r2SCAN+rVV10 predicts that monoclinic Au₂SiS₄ in P2/m has a calculated band gap of 0.7 eV.

r2SCAN meta-GGA predicts that tetragonal NaAlSi₂O₆ in P4̄ has a calculated band gap of 5.4 eV.

r2SCAN meta-GGA predicts that rhombohedral Ba₄Pd₃Si₅ in R3 has a calculated band gap of 0.0 eV.

HSEsol predicts that rhombohedral Mg₂TiSiO₆ in R3 has a calculated band gap of 5.2 eV.

HSE06 hybrid DFT predicts that rhombohedral BaSr₂Ta₂O₈ in R3̄m has a calculated band gap of 5.9 eV.

r2SCAN meta-GGA gives tetragonal ordered LaCoGe₀.₅Si₀.₅ in P4mm a calculated band gap of 0.0 eV.

r2SCAN meta-GGA predicts that tetragonal DyAgAs₂ in P4/nmm (remark: 4f levels left out) has a calculated band gap of 0.0 eV.

GW (G0W0 from PBE) gives α-quartz SiO₂ in P3₁21 (at 8 gigapascals) a calculated band gap of 9.3 eV. In experiments on SiO2 (quartz, P3121) at ambient pressure, the band gap is 9.0 eV (approximate).

r2SCAN meta-GGA gives orthorhombic AgNO₃ in Pnma a calculated band gap of 2.2 eV.

r2SCAN+rVV10 predicts that monoclinic Cs₃BN₂ in C2/c has a calculated band gap of 2.1 eV.

r2SCAN meta-GGA gives Re7Os2B3 in P-6m2 a calculated band gap of 0.0 eV.

HSE06 hybrid DFT gives orthorhombic NaCuTe in Pnma a calculated band gap of 1.6 eV.

an optimally tuned hybrid with spin-orbit coupling gives K2WSe4 in Pnma a calculated band gap of 2.4 eV.

optB88-vdW predicts that hexagonal RuMo in P6̄m2 has a calculated band gap of 0.0 eV. In the lab, Mo0.5Ru0.5 (alloy) shows a band gap of 0 eV (a metal, no gap).

HSE06@PBE gives rock-salt SrSe in Fm-3m a calculated band gap of 3.1 eV. In the lab, it shows a band gap of 3.81 eV (NaCl type, single crystal, 2 K, indirect, X conduction band to Γ valence band).

HSE06 hybrid DFT predicts that orthorhombic Hg₃Re₂O₈S₂ in Cmce has a calculated band gap of 5.0 eV.

r2SCAN meta-GGA predicts that rhombohedral MgTiPt₂As₂ in R3m has a calculated band gap of 0.0 eV.

r2SCAN meta-GGA predicts that tetragonal MgAuGa₄ in I4/mcm has a calculated band gap of 0.0 eV.

GW (G0W0 from r2SCAN) gives RhNbO4 in I41md (start: r²SCAN) a calculated band gap of 2.0 eV.

r2SCAN meta-GGA predicts that orthorhombic Mg₂Cu₂BeSi in Cmcm has a calculated band gap of 0.0 eV.

PBE0@PBE predicts that cubic C in Fd3̄m (+1.6% strain along [001], no Poisson relaxation) has a calculated band gap of 5.7 eV. Experimentally, unstrained C (diamond, Fd-3m) has a band gap of 5.4 eV (298 K).

HSE06 hybrid DFT predicts that tetragonal Bi₄SiO₄(CO₃)₄ in I4̄2d has a calculated band gap of 5.5 eV.

r2SCAN meta-GGA predicts that tetragonal LiYO₂ has a calculated band gap of 5.0 eV.

HSE06 hybrid DFT predicts that hexagonal NaReN₂ in P6̄m2 has a calculated band gap of 0.7 eV.

HSE06 hybrid DFT gives cubic Nb₄FeRu₃Sb₄ in P4̄3m a calculated band gap of 0.9 eV.

HSE06 hybrid DFT predicts that rhombohedral Ca₂SbBr in R3̄m has a calculated band gap of 1.5 eV.

r2SCAN meta-GGA predicts that CsTlSe in P63mc has a calculated band gap of 1.8 eV.

HSE06 hybrid DFT predicts that TlAgSe in Pnma has a calculated band gap of 1.1 eV.

HSE06 hybrid DFT gives CsLuInF7 in P4mm a calculated band gap of 6.6 eV.

HSE06@PBE gives the (010) surface plane of monoclinic SnMgO₂ in P2₁/m (3.5-Å-thick slab) a calculated band gap of 2.8 eV.

DFT (PBEsol) gives monoclinic CrAlB₃ in Cm ((001) plane strained biaxially by -3%, remaining dimensions unchanged) a calculated band gap of 0.0 eV.

HSE06 hybrid DFT predicts that orthorhombic SnICl in Pnma has a calculated band gap of 3.1 eV.